DFT-HSE06 predicts that bismuth phosphide (#166) (0.5 GPa) (remark: doubtful: it includes the strain energy of another functional's geometry) has a relative enthalpy ΔH vs. the C2/m polymorph of 128.1 meV/atom.